First-principles data

Compound  Symmetry  Functional  Remark  Result
rhombohedral Ge2S3  R-3m  r2SCAN+rVV10  -  cell volume (hexagonal axes, Z = 3) 288.3 Å³
monoclinic C26H10F4S4  P2_1/c  rVV10  -  volume of the conventional unit cell (Z = 2) 986.5 Å³; volume per atom 11.21 Å³
monoclinic TiHfS2Se2  C2/m  rVV10  -  cell volume V 272.3 Å³; number of atoms in the cell 12
orthorhombic C12H14Ru  P2_12_12_1  r2SCAN+D3(BJ)  -  unit cell volume 906.3 Å³; number of atoms in the cell 108
tetragonal LuGeS  P4/nmm  DFT (PBEsol)  -  cell volume V (Z = 2) 114.3 Å³
orthorhombic tin silicide (SnSi7)  Pmm2  r2SCAN meta-GGA  -  unit-cell volume 173.3 Å³; number of formula units Z 1; volume per atom 21.67 Å³
PbSi5C5Sn  Pm  DFT (PBEsol)  -  unit cell volume (12 atoms) 172.9 Å³
Lu2RhIr  Fm-3m  DFT-LDA  -  unit-cell volume 281.4 Å³; number of formula units Z 4; volume per atom 17.59 Å³
cubic magnesium yttrium carbide (MgY3C)  Pm-3m  HSE06 hybrid DFT  -  cell volume V (Z = 1) 124.5 Å³
rhombohedral cesium indium bismuth iodide (Cs2InBiI6)  R3  r2SCAN meta-GGA  doubtful  cell volume V (hexagonal axes, 30 atoms) 1482 Å³
orthorhombic molybdenum tungsten oxide (MoWO6)  Amm2  PET-OMAD-S (machine-learned potential)  -  cell volume 224.0 Å³; number of atoms in the cell 16
trigonal GeGaSbSe  P3m1  r2SCAN+D3(BJ)  -  unit cell volume 109.1 Å³; number of atoms in the cell 4; volume per atom 27.28 Å³
rhombohedral bismuth aluminum bromide (BiAlBr6)  R-3  SevenNet-0 (machine-learned potential)  -  volume of the conventional unit cell (hexagonal axes) 766.5 Å³; number of atoms in the cell 24
ScZn2  P63/mmc  PET-OMAD-S (machine-learned potential)  -  cell volume V 193.8 Å³; number of formula units Z 4; volume per atom 16.15 Å³
tetragonal InYOSe2  P4/nmm  r2SCAN meta-GGA  -  unit-cell volume 212.5 Å³; number of atoms in the cell 10; volume per atom 21.25 Å³
hexagonal intermetallic LuOs2  P6_3/mmc  PET-OMat-S (machine-learned potential)  -  volume of the conventional unit cell 211.6 Å³; number of formula units Z 4
Fe3CoPdMn  P3m1  HSE06 hybrid DFT  -  volume of the conventional unit cell 81.34 Å³; number of formula units Z 1; volume per atom 13.56 Å³
tetragonal intermetallic CuNi3Zn4  I4/mmm  PET-OMat-S (machine-learned potential)  -  cell volume 195.6 Å³; number of atoms in the cell 16
tetragonal cesium mercury fluoride (Cs2HgF5)  P4/mmm  PET-MAD-S 1.6 (machine-learned potential)  -  unit cell volume 186.5 Å³; number of atoms in the cell 8
ScHfSb  P4/nmm  r2SCAN meta-GGA  -  volume of the unit cell (6 atoms) 137.2 Å³; volume per atom 22.86 Å³
cubic intermetallic Nb6Fe8Zn15  Fm-3m  DFT (PBE)  -  volume of the unit cell 1703 Å³; number of atoms in the cell 116
hexagonal intermetallic LaCu2  P6/mmm  r2SCAN meta-GGA  -  unit cell volume 61.92 Å³; number of formula units Z 1
tetragonal lithium thallium iron oxide (Li2TlFeO4)  I-42m  r2SCAN meta-GGA  -  cell volume V 192.8 Å³; number of atoms in the cell 16; volume per atom 12.05 Å³
monoclinic intermetallic TaPtPd4  P2/m  DFT (PBEsol)  -  volume of the unit cell 89.75 Å³; number of atoms in the cell 6
FeSbO3  R-3  r2SCAN+U+rVV10  -  volume of the conventional unit cell (hexagonal axes, Z = 6) 449.7 Å³; volume per atom 14.99 Å³
monoclinic ZrHfSe2Te2  C2/m  r2SCAN+D3(BJ)  -  unit cell volume 335.2 Å³; number of formula units Z 2; volume per atom 27.93 Å³
rhombohedral thallium antimony sulfide (TlSbS2)  R-3  r2SCAN meta-GGA  -  unit cell volume (hexagonal axes, Z = 18) 2082 Å³
hexagonal strontium silver arsenide (SrAgAs)  P6_3/mmc  r2SCAN meta-GGA  -  unit cell volume 149.4 Å³; number of atoms in the cell 6
Ni2AuGa  Cmmm  HSE06 hybrid DFT  -  cell volume V (Z = 2) 104.9 Å³; volume per atom 13.11 Å³
6H-cesium manganese fluoride  -  r2SCAN+U  -  volume of the unit cell 509.4 Å³; number of formula units Z 6
AgGaAl4S8  P-42m  r2SCAN meta-GGA  -  unit-cell volume 303.9 Å³; number of atoms in the cell 14
ScSbSeTe2  R3m  PBE+D3(BJ)  -  volume of the unit cell (hexagonal axes, 15 atoms) 422.0 Å³; volume per atom 28.13 Å³